According to DFT (r2SCAN), Au4Nb (space group #139) has an unscreened plasma energy of the conduction electrons of 6.19 eV, a minimum Drude plasma frequency over polarization directions of 5.05 eV, a lowest plasmon excitation energy of 11.15 eV, a Q_LSP (−ε′/ε″) at 633 nm of 0.65, a percentage of solar radiation absorbed by an opaque slab of 33 % and a T_vis of a 10 nm film of 31 %.

At the DFT (r2SCAN) level, Ca4CuIn12 (space group #229) shows an unscreened plasma energy of the conduction electrons of 5.28 eV, a lowest plasmon excitation energy of 11.52 eV, a Q_LSP (−ε′/ε″) at 633 nm of 1.4, a percentage of solar radiation absorbed by an opaque slab of 20 %, a T_vis of a 10 nm film of 23 % and an average imaginary part of the interband relative permittivity (800–2500 nm) of 64.

At the DFT (r2SCAN) level, Ag5Mg4Sc (space group #123) shows an unscreened plasma energy of the conduction electrons of 6.35 eV, a minimum Drude plasma frequency over polarization directions of 5.84 eV, a lowest plasmon excitation energy of 9.15 eV, a Q_LSP (−ε′/ε″) at 633 nm of 0.76, a percentage of solar radiation absorbed by an opaque slab of 24 % and a T_vis of a 10 nm film of 28 %.

According to DFT (r2SCAN), Ir3La2MgSn4 (space group #115) has an unscreened plasma energy of the conduction electrons of 3.73 eV, a minimum Drude plasma frequency over polarization directions of 1.96 eV, a lowest plasmon excitation energy of 14.11 eV, a percentage of solar radiation absorbed by an opaque slab of 45 %, a T_vis of a 10 nm film of 36 % and a spectral extent of optical hyperbolicity of 0.00 eV.